First-principles data

* orthorhombic MoW$_{5}$ (Cmmm): DFT (r2SCAN) maximum ρλ over the transport axes 9.36 ×10⁻¹⁶ Ω m²
* Y4As2PTe (P2/m): r²SCAN+rVV10 maximum ρλ over the transport axes 28.9 ×10⁻¹⁶ Ω m²
* orthorhombic Ca$_{3}$Cu$_{2}$Sb$_{3}$ (Cmcm): DFT (r2SCAN) maximum ρλ over the transport axes 48.2 ×10⁻¹⁶ Ω m²
* monoclinic Ni$_{5}$Pt (Cm): DFT (r2SCAN) maximum ρλ over the transport axes 11.9 ×10⁻¹⁶ Ω m², transport spin polarization P$_{t}$ 51 %